Calculated properties

Pd<sub>4</sub>Sb (space group I4/m)
functional: DFT (r2SCAN)
interband ε<sub>2</sub> at 0.5 eV: 78
interband ε<sub>2</sub> at 0.75 eV: 36
interband ε<sub>2</sub> at 1 eV: 24
interband ε<sub>2</sub> at 1.25 eV: 21
interband ε<sub>2</sub> at 1.5 eV: 18
interband ε<sub>2</sub> at 2 eV: 15

Ta<sub>6</sub>Ru<sub>5</sub>Rh (space group C2/m)
functional: DFT (r2SCAN)
interband ε<sub>2</sub> at 0.5 eV: 71
interband ε<sub>2</sub> at 0.75 eV: 44
interband ε<sub>2</sub> at 1 eV: 37
interband ε<sub>2</sub> at 1.25 eV: 29
interband ε<sub>2</sub> at 1.5 eV: 29
interband ε<sub>2</sub> at 2 eV: 30

La<sub>4</sub>NiIr<sub>2</sub> (space group C2/m)
functional: DFT (r2SCAN)
interband ε<sub>2</sub> at 0.5 eV: 47
interband ε<sub>2</sub> at 0.75 eV: 34
interband ε<sub>2</sub> at 1 eV: 31
interband ε<sub>2</sub> at 1.25 eV: 25
interband ε<sub>2</sub> at 1.5 eV: 19
interband ε<sub>2</sub> at 2 eV: 15

CaPd<sub>2</sub>Al (space group Pmmn)
functional: DFT (r2SCAN)
interband ε<sub>2</sub> at 0.5 eV: 62
interband ε<sub>2</sub> at 0.75 eV: 58
interband ε<sub>2</sub> at 1 eV: 30
interband ε<sub>2</sub> at 1.25 eV: 21
interband ε<sub>2</sub> at 1.5 eV: 19
interband ε<sub>2</sub> at 2 eV: 9.1

BaRh3Si2 (space group Imma)
functional: DFT (r2SCAN)
interband ε<sub>2</sub> at 3 eV: 10
interband ε<sub>2</sub> at 5 eV: 6.9

CaLaNiO<sub>4</sub> (space group I4mm)
functional: r2SCAN+U
interband ε<sub>2</sub> at 3 eV: 1.5
interband ε<sub>2</sub> at 5 eV: 0.87

Ta2Nb3W (space group Cmmm)
functional: DFT (r2SCAN)
interband ε<sub>2</sub> at 3 eV: 20
interband ε<sub>2</sub> at 5 eV: 23

Pd<sub>8</sub>Ge<sub>2</sub>As (space group C2/m)
functional: DFT (r2SCAN)
interband ε<sub>2</sub> at 0.5 eV: 50
interband ε<sub>2</sub> at 0.75 eV: 30
interband ε<sub>2</sub> at 1 eV: 26
interband ε<sub>2</sub> at 1.25 eV: 24
interband ε<sub>2</sub> at 1.5 eV: 22
interband ε<sub>2</sub> at 2 eV: 19